Si2Ge4As3P3, freestanding sheet; DFT-PBE; alloy formation energy referenced to the corresponding Ge2AsP and Si2AsP sheets: 1.230 meV atom⁻¹